Crystal & Space group & Functional & Result \\
\hline
C$_4$P$_2$F$_{12}$ & P2$_1$/c, No. 14 & r²SCAN+rVV10 & unit-cell volume 466.2 Å³; number of atoms in the cell 36 \\
RhRu$_3$Y$_2$Si$_4$ & P-4m2, No. 115 & r2SCAN & unit-cell volume 164.7 Å³; number of formula units Z 1 \\
YInSc$_5$N$_7$ & R3m, No. 160 & PET-OMat-S+D3(BJ) (machine-learned potential) & unit-cell volume (hexagonal axes) 498.7 Å³; number of atoms in the cell 42 \\
HfTi2Si3 & C2 & PBEsol & unit-cell volume (Z = 4) 367.0 Å³; volume per atom 15.29 Å³ \\